First-principles data

HSE06+D3(BJ) run on CH3Cl in P21/c finished: effective mass of electrons = 2.09 m0
mBJ run on PbCaSn2O6 in P4/mmm finished: effective mass of electrons = 0.30 m0
r2SCAN+U+rVV10 run on Cl6Fr2V in I4/mmm finished: effective mass of electrons = 3.30 m0
r²SCAN run on Cd6HgSe7 in R3m finished: effective mass of electrons = 0.07 m0
r²SCAN run on 3R-AlCuO2 finished: effective mass of electrons = 0.75 m0
r2SCAN+D3(BJ)-ATM run on Br6InRbZn in P312 finished: effective mass of electrons = 0.60 m0
r2SCAN+rVV10 run on Tl5CmS4 in C2/m finished: effective mass of electrons = 0.41 m0
r2SCAN+U+rVV10 run on Br2Ti in P-3m1 finished: effective mass of electrons = 4.80 m0